Simulation summary

t-HfO2(001)/SrO(100) interface / r²SCAN+rVV10 with HSE06 band edges / E_v(HfO2) - E_v(SrO): -1.54 eV / E_c(HfO2) - E_c(SrO): -0.0147 eV
CaPd3O4 in Pm-3n, cubic / r²SCAN with spin–orbit coupling (remark: The undoped crystal's own electrons and holes change the coefficient by 10 μV/K or more up to 10²⁰ per cm³ at 300 K, up to 10²¹ at 600 K and up to 10²¹ at 900 K, and the second set's often at heavier doping and lower temperature too. Those values, of which some even have their sign reversed, hang on the overlap, and on giving electrons and holes the same relaxation time. r2SCAN can close a real gap) / undoped Seebeck coefficient at room temperature in the density-of-states scattering model: 8 μV K⁻¹ / undoped Seebeck coefficient at 600 K in the density-of-states scattering model: -42 μV K⁻¹ / undoped Seebeck coefficient at 900 K in the density-of-states scattering model: -61 μV K⁻¹
Mg2Al2MnS6 in C2/m, monoclinic / SCAN / largest single-site spin moment (m_max): 4.405 μB
HfRh3B in Pm-3m, (111) surface, ending in half a plane of B over HfRh3 / DFT-r2SCAN / surface energy per unit area: 2.24 J m⁻²
h-yttrium manganite in P6_3cm, hexagonal / r²SCAN+U and HSE06 / maximum longitudinal piezoelectric stress coefficient: 0.37 C m⁻² / maximum longitudinal piezoelectric coefficient d_33*: 1.6 pC/N / maximum shear piezoelectric coefficient d: 3.9 pC/N / absolute hydrostatic piezoelectric constant d_h: 0.4 pC/N / largest longitudinal piezoelectric voltage constant: 10.7 mV m/N / largest squared electromechanical coupling coefficient for thickness vibration: 0.3 %
Be5Al6Ge5As16 in P-4, tetragonal / DFT-HSE06 / total magnetic moment per atom: 0.00 Bohr magnetons per atom
Ag3In in C2/m, monoclinic / DFT-r2SCAN / resistivity–mean free path product along the worst axis: 11.1 ×10⁻¹⁶ Ω m²
Sr(NO3)2 in Pa-3, interstitial Li, in equilibrium with the phases into which the crystal would decompose / r²SCAN with HSE06 band edges (remark: further charges may be stable) / formation energy at the VBM for charge state +1: -2.30 eV / formation energy at the VBM for charge state 0: 1.96 eV